First-principles data

lautite (AsCuS) in #62 by HSE06 + spin-orbit coupling → intrinsic Saa(300 K) -295 μV/K, intrinsic Saa(600 K) 104 μV/K, intrinsic Saa(900 K) 239 μV/K, Seebeck tensor component Sbb at room temperature without doping -274 μV/K, Seebeck tensor component Sbb at 600 K without doping -272 μV/K, Seebeck tensor component Sbb at 900 K without doping -264 μV/K
strontium gold scandium telluride SrAuScTe3 in #11 by HSE06 + spin-orbit coupling → S (undoped, third-best conducting axis, 300 K) 286 μV/K, S (undoped, third-best conducting axis, 600 K) 142 μV/K, S (undoped, third-best conducting axis, 900 K) 88 μV/K
potassium phosphide KP in #19 by HSE06 + spin-orbit coupling → undoped Seebeck coefficient at 900 K -457 μV/K
copper indium aluminum sulfide Cu2InAlS4 in #82 by r²SCAN + spin-orbit coupling (remark: The undoped crystal's own electrons and holes change the coefficient by 10 μV/K or more up to 10¹⁸ per cm³ at 900 K, and the second set's often at heavier doping and lower temperature too. Those values hang on the gap, and on giving electrons and holes the same relaxation time. r2SCAN usually makes a gap too narrow. HSE06 gives these bands a gap of 2.06 eV) → intrinsic Saa(900 K) -513 μV/K, thermopower S (undoped, c direction, 900 K) -450 μV/K
CuInSe2 in P-4m2 by r²SCAN + spin-orbit coupling (remark: The undoped crystal's own electrons and holes change the coefficient by 10 μV/K or more up to 10¹⁹ per cm³ at 300 K, up to 10²⁰ at 600 K and up to 10²⁰ at 900 K, and the second set's often at heavier doping and lower temperature too. Those values, of which some even have their sign reversed, hang on the gap, and on giving electrons and holes the same relaxation time. r2SCAN usually makes a gap too narrow) → intrinsic Saa(300 K) -67 μV/K, intrinsic Saa(600 K) -58 μV/K, intrinsic Saa(900 K) -49 μV/K, thermopower S (undoped, c direction, 300 K) -75 μV/K, thermopower S (undoped, c direction, 600 K) -72 μV/K, thermopower S (undoped, c direction, 900 K) -67 μV/K
tungsten germanide WGe2 in #139 by r²SCAN + spin-orbit coupling (remark: The undoped crystal's own electrons and holes change the coefficient by 10 μV/K or more up to 10²¹ per cm³ at 300 K, up to 10²¹ at 600 K and up to 10²¹ at 900 K, and the second set's often at heavier doping and lower temperature too. Those values, of which some even have their sign reversed, hang on the overlap, and on giving electrons and holes the same relaxation time. HSE06 gives these bands no gap) → intrinsic Saa(300 K) 14 μV/K, intrinsic Saa(600 K) 21 μV/K, intrinsic Saa(900 K) 26 μV/K, thermopower S (undoped, c direction, 300 K) -29 μV/K, thermopower S (undoped, c direction, 600 K) -52 μV/K, thermopower S (undoped, c direction, 900 K) -68 μV/K
Fe-Al compound FeAl3 in #136 by r²SCAN + spin-orbit coupling (remark: The undoped crystal's own electrons and holes change the coefficient by 10 μV/K or more up to 10¹⁸ per cm³ at 300 K, up to 10¹⁹ at 600 K and up to 10²⁰ at 900 K, and the second set's often at heavier doping and lower temperature too. Those values hang on the gap, and on giving electrons and holes the same relaxation time. HSE06 gives these bands a gap of 0.65 eV) → undoped Seebeck coefficient at room temperature 181 μV/K, undoped Seebeck coefficient at 600 K 125 μV/K, undoped Seebeck coefficient at 900 K 87 μV/K
CdSeTe4Zn4 in #44 by HSE06 + spin-orbit coupling → undoped Seebeck coefficient at 900 K -636 μV/K
Ba2OP2Sr2 in #139 by HSE06 + spin-orbit coupling → undoped Seebeck coefficient at 600 K -267 μV/K, undoped Seebeck coefficient at 900 K -275 μV/K
As2Se3 in P-1 by r²SCAN + spin-orbit coupling → undoped thermopower at 900 K with ∇T along the direction of best electrical conduction -258 μV/K, Seebeck coeff. (intrinsic, 2nd most conductive direction, 900 K) -39 μV/K, S (undoped, third-best conducting axis, 900 K) -65 μV/K
lanthanum titanium phosphide La3TiP5 in #193 by r²SCAN + spin-orbit coupling (remark: The undoped crystal's own electrons and holes change the coefficient by 10 μV/K or more up to 10²¹ per cm³ at 300 K, up to 10²¹ at 600 K and up to 10²¹ at 900 K, and the second set's often at heavier doping and lower temperature too. Those values hang on the overlap, and on giving electrons and holes the same relaxation time. r2SCAN can close a real gap. HSE06 gives these bands no gap) → undoped Seebeck coefficient at room temperature 12 μV/K, undoped Seebeck coefficient at 600 K 20 μV/K, undoped Seebeck coefficient at 900 K 25 μV/K
stibnite-type Bi2S3 by r²SCAN + spin-orbit coupling (remark: The undoped crystal's own electrons and holes change the coefficient by 10 μV/K or more up to 10¹⁸ per cm³ at 900 K, and the second set's often at heavier doping and lower temperature too. Those values hang on the gap, and on giving electrons and holes the same relaxation time. r2SCAN usually makes a gap too narrow) → undoped Seebeck coefficient at 600 K -419 μV/K, undoped Seebeck coefficient at 900 K -313 μV/K
Ge3Se2Te in #11 by r²SCAN + spin-orbit coupling (remark: The undoped crystal's own electrons and holes change the coefficient by 10 μV/K or more up to 10¹⁸ per cm³ at 300 K, up to 10¹⁹ at 600 K and up to 10²⁰ at 900 K, and the second set's often at heavier doping and lower temperature too. Those values, of which some even have their sign reversed, hang on the gap, and on giving electrons and holes the same relaxation time. r2SCAN usually makes a gap too narrow. HSE06 gives these bands a gap of 0.42 eV) → undoped thermopower at room temperature with ∇T along the direction of best electrical conduction -291 μV/K, undoped thermopower at 600 K with ∇T along the direction of best electrical conduction -147 μV/K, undoped thermopower at 900 K with ∇T along the direction of best electrical conduction -86 μV/K, Seebeck coeff. (intrinsic, 2nd most conductive direction, 300 K) -80 μV/K, Seebeck coeff. (intrinsic, 2nd most conductive direction, 600 K) -80 μV/K
lead selenide PbSe in #186 by HSE06 + spin-orbit coupling → intrinsic Saa(300 K) 75 μV/K, intrinsic Saa(600 K) -13 μV/K, intrinsic Saa(900 K) -43 μV/K, thermopower S (undoped, c direction, 300 K) 37 μV/K, thermopower S (undoped, c direction, 600 K) -24 μV/K, thermopower S (undoped, c direction, 900 K) -30 μV/K
Ag2MgTiSe4 in I-4 by r²SCAN + spin-orbit coupling (remark: The undoped crystal's own electrons and holes change the coefficient by 10 μV/K or more up to 10¹⁸ per cm³ at 900 K, and the second set's often at heavier doping and lower temperature too. Those values hang on the gap, and on giving electrons and holes the same relaxation time. r2SCAN usually makes a gap too narrow. HSE06 gives these bands a gap of 2.02 eV) → intrinsic Saa(600 K) -10 μV/K, intrinsic Saa(900 K) -35 μV/K, thermopower S (undoped, c direction, 600 K) 226 μV/K, thermopower S (undoped, c direction, 900 K) 22 μV/K
lanthanum silver selenide LaAg3Se3 in #148 by r²SCAN + spin-orbit coupling → intrinsic Saa(900 K) -526 μV/K, thermopower S (undoped, c direction, 900 K) -556 μV/K
Ag2InGaSe4 in I-4 by HSE06 + spin-orbit coupling → undoped Seebeck coefficient at 600 K -710 μV/K, undoped Seebeck coefficient at 900 K -486 μV/K
CaMgPSbSr in #36 by HSE06 + spin-orbit coupling → undoped Seebeck coefficient at 900 K -269 μV/K
CdIn4P4S in #160 by HSE06 + spin-orbit coupling → intrinsic Saa(900 K) -457 μV/K, thermopower S (undoped, c direction, 900 K) -762 μV/K
platinum sulfide PtS2 in #166 by HSE06 + spin-orbit coupling → intrinsic Saa(900 K) -415 μV/K, thermopower S (undoped, c direction, 900 K) -534 μV/K
silver bismuth selenide Ag5BiSe4 in #71 by HSE06 + spin-orbit coupling → undoped Seebeck coefficient at room temperature 61 μV/K, undoped Seebeck coefficient at 600 K 37 μV/K, undoped Seebeck coefficient at 900 K 22 μV/K
Zn2TiO4 in Imma by r²SCAN + spin-orbit coupling → intrinsic Saa(900 K) -77 μV/K, Seebeck tensor component Sbb at 900 K without doping -686 μV/K, thermopower S (undoped, c direction, 900 K) 408 μV/K
GeSe2 in #43 by r²SCAN + spin-orbit coupling (remark: The holes are so heavy that they may hop rather than move in bands, which the calculation assumes) → undoped Seebeck coefficient at 900 K -854 μV/K
CaIn2P2 in R-3m by r²SCAN + spin-orbit coupling (remark: The undoped crystal's own electrons and holes change the coefficient by 10 μV/K or more up to 10¹⁸ per cm³ at 900 K, and the second set's often at heavier doping and lower temperature too. Those values hang on the gap, and on giving electrons and holes the same relaxation time. r2SCAN usually makes a gap too narrow. HSE06 gives these bands a gap of 1.12 eV) → undoped Seebeck coefficient at 600 K 75 μV/K, undoped Seebeck coefficient at 900 K 57 μV/K